Calculated properties

| crystal | symmetry | case | theory | remark | result |
|---|---|---|---|---|---|
| PbPt₅P | #123 | under biaxial strain of -1.2% in the (110) plane | DFT-HSE06 | - | calculated band-gap energy 0.00 eV |
| In₂Cu | #225 | - | r2SCAN-L | - | near-Fermi-level density of states (DOS, window half-width ≈ 0.2 eV) 0.346 states/eV per atom; average Fermi velocity 12.62 10⁵ m/s |
| ilmenite silver antimonate | - | - | r2SCAN with spin–orbit coupling | The undoped crystal's own electrons and holes change the coefficient by 10 μV/K or more up to 10¹⁹ per cm³ at 600 K and up to 10²⁰ at 900 K, and the second set's often at heavier doping and lower temperature too. Those values, of which some even have their sign reversed, hang on the gap, and on giving electrons and holes the same relaxation time. r2SCAN usually makes a gap too narrow. HSE06 gives these bands a gap of 1.79 eV | intrinsic electron or hole concentration at 600 K 3.2e+17 per cm³; intrinsic electron or hole concentration at 900 K 4.3e+18 per cm³ |
| RuAg₂BaBr₈ | #2 | - | r2SCAN+rVV10 | - | layer thickness between outermost atomic planes 3.52 angstrom; center-to-center distance between adjacent layers in the bulk 5.80 angstrom; shortest interlayer contact 3.61 angstrom |
| Ga₂PtO₅ | #12 | - | DFT-r2SCAN | - | shear modulus of elasticity 54 GPa; Young's modulus 140 GPa |
| ScLi₃I₆ | #5 | - | r2SCAN+rVV10 | - | ΔE_hull 6 meV/atom; cohesion energy 3.17 eV per atom; theoretical density 4.38 g/cm^3; formation energy with SOC -1.372 eV per atom |
| TcNaRbO₄ | #82 | - | DFT-r2SCAN | - | minimum Tc–O interatomic distance 1.77 angstrom; minimum Na–O interatomic distance 2.28 angstrom; minimum Rb–O interatomic distance 2.87 angstrom |
| OsSr₂K₃O₆ | #12 | - | DFT-r2SCAN | - | density-of-states mass of conduction electrons 11 m₀; effective conduction band density of states (300 K) 9.2e+20 per cm³; energy distance to the next-lowest conduction band with the same spin orientation 0.00 eV; hole mass 8.5 m₀; m*_DOS,h 15 m₀; valence band effective density of states N_v at 300 K 1.5e+21 per cm³ |
| PaCuBaS₄ | #11 | - | DFT-r2SCAN | - | calculated minimum direct energy gap 0.87 eV; calculated band gap in the presence of spin-orbit coupling 0.62 eV |
| HfZr3Bi2 | Cmmm | - | DFT-r2SCAN | - | electron occupation of the 5d subshell per hafnium atom 3.2; centroid of the occupied Hf 5d PDOS (E_F = 0) -1.29 eV; electron occupation of the 4d subshell per zirconium atom 3.2; centroid of the occupied Zr 4d PDOS (E_F = 0) -1.73 eV; electron occupation of the 6s subshell per bismuth atom 1.6; centroid of the occupied Bi 6s PDOS (E_F = 0) -11.78 eV |
| ScSi2 | Cmcm | - | DFT-HSE06 | doubtful: it includes the strain energy of another functional's geometry | E_form -0.52 eV per atom |
| Sr4FeNbO8 | Cmmm | - | r2SCAN+U | - | highest phonon frequency ω_max 835 cm⁻¹; mean phonon frequency 285 cm⁻¹; Debye characteristic temperature from the first moment of the phonon spectrum 547 K; maximum phonon gap width Δω_max 16 cm⁻¹; ZPE 53.1 meV/atom; isochoric specific heat capacity (298 K) 0.463 J/(g K) |
| HgK₂Cs₂As₂ | #166 | - | r2SCAN+rVV10 | - | E_form -0.55 eV per atom |
| VMoTi₂N₄ | #156 | - | DFT-r2SCAN | - | theoretical density 6.479 g/cm^3; average nearest-neighbor distance 2.115 angstrom; cell length a 2.864 angstrom; cell length c 10.77 angstrom; avg. NN distance at the Ti site (6 neighbors) 2.143 angstrom |
| Fm-3m SrS(100) on Fm-3m PbS(100) | - | - | r2SCAN+rVV10 | - | work of separation W_sep 0.929 J/m2; minimum interfacial distance 2.98 angstrom |
| CuRh₅Ni₆ | #65 | - | DFT-r2SCAN | - | site-projected magnetic moment of Cu 0.09 μ_B |
| Ga₂AuZr | #123 | - | DFT-HSE06 | - | atomic volume 17.5 Å³ per atom |
| Mg₂OS | #59 | at T = 300 K | DFT-r2SCAN | - | 50% thermal conductivity accumulation frequency at 100 nm grain size 168 cm⁻¹; 90% thermal conductivity accumulation frequency at 100 nm grain size 406 cm⁻¹ |
| BiPd₃ | #51 | - | DFT-r2SCAN | - | CIELAB lightness L* 82; CIELAB a* (+ red, − green) 0.00; b* (CIELAB color) 5; chroma in the CIE L*a*b* colour space 5 |
| crystalline MoVN₂ gate on amorphous ZrO₂, interfacial oxygen 4.5 nm⁻² | - | - | DFT-r2SCAN | a learned potential made the glass | work function of the separated electrode 5.930 eV |
| SnGeSe₂ | #26 | - | DFT-HSE06 | - | calculated band-gap energy 1.13 eV |
| Ni₄Co | #87 | - | DFT-PBEsol | - | phonon-limited resistivity along the most conductive direction at 300 K 1.89 μΩ·cm; mean current spin polarization ⟨P⟩ (e-ph scattering only) 92 %; magnitude of the mean spin polarization P of the phonon-limited conductivity 92 %; largest phonon-limited transport spin polarisation along any direction 92 % |
| oxygen difluoride | #141 | 1 GPa | HSE06+D3 | - | lowest zone-centre optic mode frequency (negative when imaginary) -31.03 cm⁻¹ |
| Pt₂PdMgO₆ | #65 | Er-for-Pd substitution | DFT-HSE06 | further charges may be stable; 4f levels left out | (0/1+) thermodynamic transition level above the valence band edge 1.76 eV; (0/1+) thermodynamic transition level below the conduction band edge 0.40 eV |